| Formula | Space group | System | Functional | MLIP-BTE fraction of phonon thermal conductivity arising from intermode tunneling at 300 K [%] | Four-phonon scattering fraction for heat-carrying phonons at 300 K (BTE, MLIP) [%] | Phonon mean free path at which the normalized cumulative κ_L reaches 0.5 (BTE with an MLFF, T = 300 K) [nm] | Lattice contribution to the a-axis thermal conductivity at 300 K (MLFF + BTE) [W/mK] | Lattice thermal conductivity κ_b at 300 K from BTE calculations with an ML potential [W/mK] | MLIP-based BTE lattice thermal conductivity along c at 300 K [W/mK] | experiment |
|---|---|---|---|---|---|---|---|---|---|---|
| indium antimonide (InSb) | No. 216 | temperature: 300 | Boltzmann equation in PET-MAD, on a structure that the potential relaxed and DFT didn't | 1.12 | 20.5 | 299.7 | 16.43 | 16.43 | 16.43 | thermal conductivity = 0.18 W/(cm K) (300 K), thermal conductivity = 0.165 W/(cm K) (298 K) |
| K2TlAsTe3 | P213 | temperature: 300 | Boltzmann equation in PET-MAD, on a structure that the potential relaxed and DFT didn't | 45.08 | 13.1 | 7.8 | 0.21 | 0.21 | 0.21 | - |